{"compound": "Rb4Hf2B7N7F12", "space_group": "P3", "method": "r2SCAN", "volume of the conventional unit cell (32 atoms) [Å³]": 495.0}
{"compound": "La3ZnN", "space_group": "R-3c", "method": "r2SCAN", "volume of the conventional unit cell (hexagonal axes, 30 atoms) [Å³]": 775.5}
{"compound": "Ba2Os3O8", "space_group": "C2/m", "method": "PET-OMat-S (machine-learned potential)", "volume of the conventional unit cell [Å³]": 406.8, "number of formula units Z": 2, "volume per atom [Å³]": 15.65}
{"compound": "Cd3Zn3S2Se4", "space_group": "P3m1", "method": "LDA", "volume of the conventional unit cell [Å³]": 277.3, "number of formula units Z": 1}
{"compound": "trithorium tetranitride", "space_group": "R-3m", "method": "PBE", "volume of the conventional unit cell (hexagonal axes) [Å³]": 358.1, "number of formula units Z": 3}
{"compound": "Hf2TiCN2", "space_group": "P-3m1", "method": "r2SCAN", "volume of the conventional unit cell (6 atoms) [Å³]": 67.35}
{"compound": "NaBa4Sb3O12", "space_group": "Im-3m", "method": "r2SCAN+D4", "volume of the conventional unit cell [Å³]": 567.2, "number of formula units Z": 2}
{"compound": "TaNb3Co2Si4", "space_group": "C2", "method": "HSE06", "volume of the conventional unit cell [Å³]": 276.4, "number of formula units Z": 2}
{"compound": "Ca4PtO6", "space_group": "R-3c", "method": "r2SCAN", "volume of the conventional unit cell (hexagonal axes, Z = 6) [Å³]": 842.8}
{"compound": "AgVF5", "space_group": "C2/c", "method": "r2SCAN+U", "volume of the conventional unit cell (Z = 4) [Å³]": 405.4, "volume per atom [Å³]": 14.48}
{"compound": "Ni3Cu3Sb2", "space_group": "Pmm2", "method": "PBE", "volume of the conventional unit cell [Å³]": 113.3, "number of formula units Z": 1}
{"compound": "LaScAl2O6", "space_group": "P-3m1", "method": "MACE-MPA-0 (machine-learned potential)", "volume of the conventional unit cell [Å³]": 120.1, "number of atoms in the cell": 10}